Computed values

MS1 gives Cr3C [Immm, No. 71] an electronic DOS in a window of about ±0.2 eV centered on the Fermi energy of 0.873 states/eV per atom and a mean carrier speed at the Fermi energy of 3.158 10⁵ m/s.
DFT (PBEsol) predicts that Ti3Nb2Ru3 [Cmmm, No. 65] (sheared by +4.5% between the [010] and [100] axes) has an electronic DOS in a window of about ±0.2 eV centered on the Fermi energy of 0.701 states/eV per atom, an E(ε) − E(0) of 6.946 meV per atom and a τ of 3.254 GPa.
HSE06 hybrid DFT predicts that a (1 0 1)-oriented surface of AuPb3 [I-42m, No. 121] (film 8.0 angstroms in thickness) (remark: doubtful) has an electronic DOS in a window of about ±0.2 eV centered on the Fermi energy of 0.366 states/eV per atom.
DFT-LDA predicts that NbRhCo4 [F-43m, No. 216] (tetrahedral magnetic structure) has an electronic DOS in a window of about ±0.2 eV centered on the Fermi energy of 2.221 states/eV per atom, a largest atomic spin magnetic moment of 0.004 Bohr magnetons and a relative energy vs. the run started with all spins parallel of 69.11 meV per Co atom.
HSE06 hybrid DFT gives a (1 0 0)-oriented surface of Fe2PtNi [I-4m2, No. 119] (film 3.7 angstroms in thickness) an electronic DOS in a window of about ±0.2 eV centered on the Fermi energy of 0.325 states/eV per atom, a degree of spin polarisation around EF of -38.61 % and a largest atomic spin magnetic moment of 3.374 Bohr magnetons.
HSEsol+SOC predicts that the (001) surface of Ca3Pd4Bi2 [C2/m] (8.9 Å film) has an electronic DOS in a window of about ±0.2 eV centered on the Fermi energy of 0.234 states/eV per atom.
OFR2 gives GaAlNAs [P222_1, No. 17] (+2% equibiaxial strain in (010), other strain components zero) (remark: doubtful: the average over energy may be far from the value at the Fermi level itself, and can even change the other way) an electronic DOS in a window of about ±0.2 eV centered on the Fermi energy of 0.167 states/eV per atom.
DFT-LDA predicts that PdS [P63/mmc] has an electronic DOS in a window of about ±0.2 eV centered on the Fermi energy of 0.445 states/eV per atom, a mean carrier speed at the Fermi energy of 4.153 10⁵ m/s, a G_VRH of 9.30 GPa, a polycrystalline Young's modulus (Hill) of 27.37 GPa, a C11 of 170.4 GPa and a C12 of 165.8 GPa.
BLYP predicts that Cr5Pb [Cmmm, No. 65] has an electronic DOS in a window of about ±0.2 eV centered on the Fermi energy of 0.640 states/eV per atom.
r2SCAN meta-GGA gives AgNiIn2 [P3m1, No. 156] (under an applied pressure of 16 GPa) (remark: doubtful: the k-mesh, or the interpolation on it, may be too coarse) an electronic DOS in a window of about ±0.2 eV centered on the Fermi energy of 0.417 states/eV per atom and a mean carrier speed at the Fermi energy of 6.674 10⁵ m/s.
DFT (PBEsol) predicts that RuAl2 [Fm-3m] has an electronic DOS in a window of about ±0.2 eV centered on the Fermi energy of 0.412 states/eV per atom, a mean carrier speed at the Fermi energy of 7.607 10⁵ m/s, a G_VRH of 42.23 GPa, a polycrystalline Young's modulus (Hill) of 114.7 GPa, a C11 of 191.9 GPa and a C12 of 106.2 GPa.
v2-sregTM gives MoPt4 [I4/mmm, No. 139] an electronic DOS in a window of about ±0.2 eV centered on the Fermi energy of 0.982 states/eV per atom.
TM predicts that Ta5Mn3 [P4/mmm, No. 123] (ε_[001] = +1.5%, uniaxial) has an electronic DOS in a window of about ±0.2 eV centered on the Fermi energy of 0.343 states/eV per atom.
DFT-LDA predicts that BaSrZrNbO6 [F-43m, No. 216] has an electronic DOS in a window of about ±0.2 eV centered on the Fermi energy of 0.209 states/eV per atom.
DFT (PBEsol) predicts that SrCuSe2 [Cmcm, No. 63] has an electronic DOS in a window of about ±0.2 eV centered on the Fermi energy of 0.140 states/eV per atom.
PBEsol+SOC gives PuPd3C [Pm-3m] an electronic DOS in a window of about ±0.2 eV centered on the Fermi energy of 2.090 states/eV per atom, a largest atomic spin magnetic moment of 4.685 Bohr magnetons and a maximum absolute local orbital moment of 3.155 Bohr magnetons.
vdW-DF2 predicts that the (100) surface of Ca2ScCu9 [C2/m] (8.2 Å film) has an electronic DOS in a window of about ±0.2 eV centered on the Fermi energy of 0.544 states/eV per atom.
r²SCAN+D3(BJ) predicts that B2 PbS (under an applied pressure of 6 GPa) (remark: doubtful) has an electronic DOS in a window of about ±0.2 eV centered on the Fermi energy of 0.320 states/eV per atom.
DFT (PBEsol) predicts that SrPd2In [P6_3/mmc, No. 194] has an electronic DOS in a window of about ±0.2 eV centered on the Fermi energy of 0.474 states/eV per atom, a G_VRH of 25.70 GPa, a polycrystalline Young's modulus (Hill) of 65.67 GPa, a C11 of 127.2 GPa, a C12 of 62.63 GPa and a C13 of 18.52 GPa.
r2SCAN meta-GGA gives FeCo4Pt [P6/mmm] (remark: doubtful: the average over energy may be far from the value at the Fermi level itself, and can even change the other way) an electronic DOS in a window of about ±0.2 eV centered on the Fermi energy of 0.713 states/eV per atom.
DFT-LDA predicts that the (110) surface of MnRh2Al [Fm-3m] (6.3 Å film) has an electronic DOS in a window of about ±0.2 eV centered on the Fermi energy of 0.814 states/eV per atom and a largest atomic spin magnetic moment of 3.983 Bohr magnetons.
DFT-LDA predicts that Ru4RhAl5 [P4/m, No. 83] has an electronic DOS in a window of about ±0.2 eV centered on the Fermi energy of 0.694 states/eV per atom.
TPSS predicts that YFe2GeP [I4mm, No. 107] has an electronic DOS in a window of about ±0.2 eV centered on the Fermi energy of 0.547 states/eV per atom.
WC predicts that La7Tl [Fm-3m] has an electronic DOS in a window of about ±0.2 eV centered on the Fermi energy of 1.405 states/eV per atom.
N12 predicts that a (1 1 0)-oriented surface of HfPd2Ag [P4/mmm, No. 123] (film 12.0 angstroms in thickness) has an electronic DOS in a window of about ±0.2 eV centered on the Fermi energy of 0.421 states/eV per atom.
r2SCAN meta-GGA gives Hf2Pt3Ni3 [Pmmm] an electronic DOS in a window of about ±0.2 eV centered on the Fermi energy of 0.184 states/eV per atom.
DFT-LDA predicts that a (0 1 0)-oriented surface of Mg2Ir3Zn3 [Amm2, No. 38] (film 5.9 angstroms in thickness) has an electronic DOS in a window of about ±0.2 eV centered on the Fermi energy of 0.733 states/eV per atom.
DFT-LDA predicts that a (1 1 0)-oriented surface of Zr2CrZn [P4/mmm, No. 123] (film 11.5 angstroms in thickness) has an electronic DOS in a window of about ±0.2 eV centered on the Fermi energy of 1.263 states/eV per atom, a degree of spin polarisation around EF of -23.03 % and a largest atomic spin magnetic moment of 2.119 Bohr magnetons.
DFT (PBEsol) predicts that a (0 0 1)-oriented surface of ScTi3 [Pmmn, No. 59] (film 15.7 angstroms in thickness) has an electronic DOS in a window of about ±0.2 eV centered on the Fermi energy of 1.335 states/eV per atom.
r²SCAN+SOC predicts that In4N3Sb [Pm] has an electronic DOS in a window of about ±0.2 eV centered on the Fermi energy of 0.131 states/eV per atom.
DFT-LDA predicts that V2Pd [P4/nmm, No. 129] (under an applied pressure of 4 GPa) has an electronic DOS in a window of about ±0.2 eV centered on the Fermi energy of 0.837 states/eV per atom.
DFT (PBEsol) gives ZrVPd2Si4 [Pmmm, No. 47] an electronic DOS in a window of about ±0.2 eV centered on the Fermi energy of 0.521 states/eV per atom.